First-principles data

We ran r2SCAN+rVV10 on Fe₂Ba₂O₅ in No. 53 and found that its density ρ is 6.06 g/cc and its cohesion energy is 5.52 eV atom⁻¹. We ran DFT-r2SCAN on CuNa₄O₄ in No. 2 and found that its site magnetic moment (max.) is 1.04 Bohr magnetons, its saturation magnetization is 0.00 T and its energetic preference for ferromagnetism over the lowest-lying alternative ordering is -9 meV per magnetic atom. When IrTe₂ in No. 164 is calculated with r2SCAN+D4, the density ρ is 10.14 g/cc, the E_hull (compound itself excluded from the hull) is 39 meV atom⁻¹ and the electronic DOS g(E_F) is 0.57 per eV per atom. In the lab, it shows a density of 10.3 g/cm³ (X-ray density). We ran DFT-r2SCAN on Sr3NiH2O3 in Pmm2 and found that its density ρ is 4.97 g/cc, its E_hull (compound itself excluded from the hull) is 139 meV atom⁻¹ and its cohesion energy is 4.46 eV atom⁻¹. We ran DFT-r2SCAN on RbSr2Ta3O10 in P4/mmm and found that its electron band mass is 0.44 m₀. When CuSnTaS5 in P21/m is calculated with DFT-r2SCAN, the energy separation to the next band at the valence band maximum is 0.35 eV, the minimum splitting between the top two valence bands near the VBM is 0.24 eV, the in-plane m*_h,max/m*_h,min is 18.6 and the lightest in-plane hole effective mass is 0.45 m₀. We ran r2SCAN, static, by perturbation theory on RbReSiN4 in P63 and found that its powder d_eff in the static limit is 6.37 pm/V and its maximum static nonlinear optical coefficient d over all directions for parallel polarisations is 10.23 pm/V. We ran DFT-HSE06 on RbCuSe in Cmcm and found that its computed smallest direct gap is 2.93 eV, its density ρ is 3.97 g/cc and its E_hull (compound itself excluded from the hull) is 46 meV atom⁻¹. We ran optB86b-vdW on Sn₂CaN₂ in No. 164 and found that its magnetic moment per atom is 0.0 Bohr magnetons per atom. When Ga₃PAs₂ in No. 9 (+1.5% biaxial strain in the (010) plane) is calculated with GFN1-xTB (tight binding), the ΔE vs. the undeformed cell is 3.825 meV atom⁻¹ and the average of the two in-plane principal stresses (tension taken as positive) is 1.743 GPa. We ran DFT-PBEsol on MnP-type PtGe in No. 62 and found that its B_0 is 168 GPa. We ran DFT-PBEsol on ⅔ CH3 + ⅓ H on Ge(111) at −0.5% strain and found that its E_graft is 0.304 eV per site.